Crystal	Symmetry	Case	Theory	Remark	Result
RhNi2Zn3	P4/mmm	-	r2SCAN+rVV10	-	electronic density of states near the Fermi level (within about 0.2 eV) 0.328 states/eV per atom
V2Ni2O7	P2_1/c, no. 14	-	r2SCAN+U and HSE06	-	strongest infrared line wavenumber 792 cm⁻¹; infrared intensity IIR of the strongest IR-active phonon 1866 km/mol; sum of IR intensities 8919 km/mol; highest polar LO phonon frequency 1000 cm⁻¹
CrCeBa3S6	R-3c, no. 167	-	hybrid DFT (HSE06)	-	calculated bandgap 2.4 eV
LaTeCl	P4/nmm	-	r2SCAN+rVV10	-	calculated Eg^dir 0.90 eV; calculated band gap with SOC 0.66 eV
Fe3Rh3Si2	R3m	-	r2SCAN + SOC	-	magnetocrystalline energy 0.019 meV per magnetic atom; spin magnetisation 1.22 T
SrBaSi4	C222_1, no. 20	-	DFT (r2SCAN)	-	V/N 24 Å^3/atom
VSc2ZnO6	P1, no. 1	-	r2SCAN+U	-	elastic stiffness C45 6.1 GPa; elastic stiffness C46 1.3 GPa; elastic stiffness C56 -13.1 GPa
Cd4MgS5	I-4, no. 82	vacant Cd site	r2SCAN+rVV10 with HSE06 band edges	further charges may be stable	(+2/0) CTL above the VBM 0.71 eV; (+2/0) CTL below the CBM 1.87 eV; (-1/-2) CTL above the VBM 1.43 eV; (-1/-2) CTL below the CBM 1.15 eV
La5Y3O12	I212121	-	r2SCAN + SOC	-	valence-band spin splitting 0.00 meV; α (VB spin splitting) 0.05 eV Å; conduction band spin-splitting energy 0.00 meV
AlCuLa2	Pmm2, no. 25	-	PET-OMat-S (machine-learned potential)	-	frequency of the lowest Γ-point optical mode (negative values denote imaginary frequencies) 58.20 cm⁻¹
Rb2RhAgH6	P-3m1	-	r2SCAN shifted to the HSE06 gap	-	direct absorption onset at α = 1 μm⁻¹ 3.72 eV; calculated absorption onset energy minus bandgap 0.35 eV; direct absorption onset at α = 10 μm⁻¹ 3.77 eV; α_dir(589 nm) 0.00 per μm; maximum theoretical PV efficiency for a 0.5-micrometer-thick absorber (direct absorption only) 0.8 %
HgAgSc2	Fm-3m, no. 225	-	DFT (r2SCAN)	-	RMS Fermi velocity vF,rms 4.80 10⁵ m/s; a-axis plasma energy ħω_p 4.57 eV; plasma frequency along the b axis 4.57 eV; c-axis plasma frequency 4.57 eV
In0.0625Al0.4375Ga0.5N–InxGa1−xN (x = 0.125) heterointerface, (0001) orientation, at the in-plane lattice constant of GaN	-	-	HSE06 + SOC	this method failed a lab check: barrier for holes	ΔEv (first layer relative to the second layer) -0.415 eV
Cd2PdLi	Fm-3m, no. 225	-	DFT (r2SCAN)	-	real part of the relative permittivity at 633 nm -15; Im(ε) at 633 nm 3.3
HfS3	Cmcm	-	r2SCAN+rVV10 and r2SCAN	-	strongest infrared line wavenumber 210 cm⁻¹; infrared intensity IIR of the strongest IR-active phonon 393 km/mol; sum of IR intensities 787 km/mol; highest polar LO phonon frequency 526 cm⁻¹
Cd4MgO5	I4/mmm, no. 139	-	DFT (LDA)	-	electronic density of states near the Fermi level (within about 0.2 eV) 0.167 states/eV per atom
AlCuPdNi	I-4m2, no. 119	-	DFT (r2SCAN)	-	n(Al 3p) per atom summed over filled states 2.4; occupied Al 3p band centre relative to EF -4.01 eV
vaterite-type GdBO3	C2/c, no. 15	-	hybrid DFT (HSE06)	-	calculated bandgap 7.0 eV
HgAg2SiSTe3	Cm, no. 8	-	DFT (LDA)	without LO-TO splitting	maximum zone-center phonon frequency (no LO-TO splitting) 479 cm⁻¹
NaAgF2	R-3m	-	HISS+SOC	-	calculated minimum vertical band gap 5.940 eV
SnGe5	Cm	-	GFN1-xTB (tight binding)	-	V/N 25 Å^3/atom
rhombohedral RbDyO2 (10-14) deposited on cubic GaP (110)	-	-	r2SCAN+rVV10	-	separation work 0.63 J m⁻²; closest atomic contact across the interface 1.84 angstrom; dipole potential step across the interface -2.05 eV
Ta2TeSe2	P2_1/m, no. 11	-	r2SCAN+rVV10	-	modulus of elasticity in shear 48 GPa; elastic modulus (E) 120 GPa
Sn2In2SrBaH2	Pm, no. 6	1/1 SL	DFT (r2SCAN)	-	V/N 26 Å^3/atom